First-principles data

When cubic La3MgN (Pm-3m) is calculated with r2SCAN meta-GGA, the calculated band-gap energy is 0.00 eV.
When V2WOs (Fm-3m) is calculated with r2SCAN meta-GGA, the magnetic moment per atom is 0.00 μB per atom.